Compound  Symmetry  Theory  L*  a*  Colour coordinate b*  CIELAB chroma C*
La2Au6Ga  P-3m1  DFT (r2SCAN)  84  -3  7  8
Y8SiP3Te4  R-3m  r2SCAN+rVV10  61  4  -3  5
tetragonal ScNbFe2  P4/mmm  DFT (r2SCAN)  78  3  -1  3
orthorhombic ordered VW0.75Mo0.25  Pmmm  DFT (r2SCAN)  80  0.00  1  1
tetragonal Pd2AuIn2  P4/mbm  DFT (r2SCAN)  81  0.00  2  2
tetragonal Ti2RuZn  P4/mmm  DFT (r2SCAN)  79  2  5  5
tetragonal Zr4GaSb  P4/mcc  DFT (r2SCAN)  77  -2  5  5
tetragonal Sr2CaPd4Sn3  P-4m2  DFT (r2SCAN)  75  8  11  14
cubic KBaPb4  F-43m  DFT (r2SCAN)  86  2  16  16
tetragonal Ba2Pt4CuGa3  P-4m2  DFT (r2SCAN)  77  1  7  7
trigonal TiMoAs2  P-3m1  DFT (r2SCAN)  78  0.00  6  6
La2MgAg3Sn4  P-4m2  DFT (r2SCAN)  77  1  0.00  1
rhombohedral BaAu4In2Al  R-3m  DFT (r2SCAN)  86  -3  -2  3
La3Pt2Au4  C2/m  DFT (r2SCAN)  69  5  -4  6
orthorhombic Sc4HfN5  Immm  DFT (r2SCAN)  43  -7  -22  23
Pd8Cu  I4/mmm  DFT (r2SCAN)  87  1  2  3
tetragonal Pd12PtZn3  P4/mmm  DFT (r2SCAN)  84  4  2  5
hexagonal Pd2ZrSb  P6_3/mmc  DFT (r2SCAN)  73  4  -1  4
Os2MnAl  Fm-3m  DFT (r2SCAN)  80  -1  0.00  1
hexagonal SrScGa4  P6/mmm  DFT (r2SCAN)  73  0.00  4  4
orthorhombic CaLaMg10  Pmmm  DFT (r2SCAN)  87  1  -2  2
LaMg2Au2Sn2  R-3m  DFT (r2SCAN)  77  0.00  -2  2
cubic MnRhCuGa  F-43m  DFT (r2SCAN)  77  -2  -1  2
Cu8SeS5  F-43m  DFT (r2SCAN)  47  -15  -15  21
ZrRh4Zn2Sn  P4/mmm  DFT (r2SCAN)  78  -2  1  2
monoclinic Y2ScZrSb4  P2/m  r2SCAN+rVV10  72  -1  3  4
Mg4Al3  P6/mmm  DFT (r2SCAN)  95  -1  3  3
tetragonal CrMnFe2  P4mm  DFT (r2SCAN)  79  1  3  3
hexagonal Sc3PdAuIn3  P-6  DFT (r2SCAN)  78  1  6  6
tetragonal Y5Sb4Te  I4/m  r2SCAN+rVV10  68  -1  1  1
tetragonal LaRh2Zn2  I4/mmm  DFT (r2SCAN)  80  -3  6  6
CaYAuGa  P4mm  DFT (r2SCAN)  81  0.00  9  9